First-principles data

| compound | symmetry | case | functional | result |
|---|---|---|---|---|
| Mn2N | P63/mmc | - | HSE06 | lowest zone-centre optic mode frequency (negative when imaginary) 168.7 1/cm |
| GaNaO2 | R-3m | ε_biax = +3% in the (0001) plane | LDA | lowest zone-centre optic mode frequency (negative when imaginary) 170.0 1/cm; mean clamped-ion dielectric constant 3.671; directionally averaged long-wavelength refractive index 1.916; double refraction (ne − no) -0.222 |
| B19 PdTi | - | - | HSE06 | lowest zone-centre optic mode frequency (negative when imaginary) 81.84 1/cm |
| Au2AgZn | P4/mmm | - | PBEsol | lowest zone-centre optic mode frequency (negative when imaginary) 63.38 1/cm |